Calculated properties

crystal	space group	system	functional	formation energy [eV per atom]
Hf2CuSi4	Cmcm	-	DFT (r2SCAN)	-0.52
Rb3Sb2Br9	P-3m1	-	r2SCAN+rVV10	-1.27
monoclinic Na5LuW4O16	No. 12	-	DFT (LDA)	-2.51
PoCl4	I41/amd	-	DFT (r2SCAN)	-0.77
tetragonal MgGa2S4	No. 82	-	DFT (r2SCAN)	-1.08
tetragonal Cr4Pt3Ge	No. 123	-	DFT (PBE)	-0.28
ScAlBr2Cl4	P-1	-	DFT (PBE)	-1.61
monoclinic LiInW2O8	No. 13	no spin	r2SCANh	-2.26
NiAgRu2	P4/mmm	-	PET-OMat-S (machine-learned potential)	0.52
monoclinic Rb2In2H3	No. 12	-	DFT (r2SCAN)	-0.23
orthorhombic LaRh2Ga3	No. 65	-	DFT (PBE)	-0.68
tetragonal Lu2PoO2	No. 139	-	r2SCAN+rVV10	-3.09